Calculated properties

| crystal | space group | functional | result |
|---|---|---|---|
| Pt3Fe3Cu2 | Cmmm | PET-OMat-S (machine-learned potential) | unit-cell volume (Z = 2) 216.7 Å³; volume per atom 13.55 Å³ |
| Li2ScBiS4 | #12 | MACE-MPA-0 (machine-learned potential) | unit-cell volume 320.3 Å³; number of atoms in the cell 16 |
| LaY3S4 | Cmmm | r²SCAN | unit-cell volume (Z = 2) 355.0 Å³ |
| ZnAl31As31Po | #160 | PBEsol | unit-cell volume (hexagonal axes) 4428 Å³; number of formula units Z 3 |